Computed values

TiMo2Al [P4/mmm] | PET-OMAD-S (machine-learned potential) | ΔEf -0.07 eV atom⁻¹
magnesium hexafluorozirconate (MgZrF6) [No. 225] | HSE06 hybrid DFT | ΔEf -3.88 eV atom⁻¹
RaBaFe4O8 [No. 149] | r2SCAN+U | ΔEf -2.13 eV atom⁻¹
BaFeON [No. 63] | r2SCAN+rVV10 | ΔEf -1.47 eV atom⁻¹
BaAl2Se4 [No. 97] | r2SCAN meta-GGA | ΔEf -1.52 eV atom⁻¹
CsZn2(BO3)F2 [R32] | r2SCAN meta-GGA | ΔEf -2.38 eV atom⁻¹
W2B7 [No. 164] | r2SCAN meta-GGA | ΔEf -0.27 eV atom⁻¹
Lu2GeWO8 [No. 82] | HSE06 hybrid DFT | ΔEf -2.75 eV atom⁻¹
TiPtSi [No. 216] | DFT-LDA (remark: doubtful: it includes the strain energy of another functional's geometry) | ΔEf -1.00 eV atom⁻¹
LiCd2P2 [No. 139] | DFT (PBE) | ΔEf -0.03 eV atom⁻¹
Sc2Mo2AlC3 [No. 194] | r2SCAN meta-GGA | ΔEf -0.39 eV atom⁻¹
Zr5Sn4 [P63/mcm] | r2SCAN meta-GGA | ΔEf -0.65 eV atom⁻¹
Ti2Si3C5 [P3m1] | SevenNet-0 (machine-learned potential) | ΔEf -0.26 eV atom⁻¹
Be12Ti [I4/mmm] | MS2 (remark: doubtful: it includes the strain energy of another functional's geometry) | ΔEf -0.13 eV atom⁻¹
V6CoRh [No. 200] | r2SCAN meta-GGA | ΔEf -0.25 eV atom⁻¹
(S8)3(AsI3) [No. 160] | r2SCAN+D4 | ΔEf -0.03 eV atom⁻¹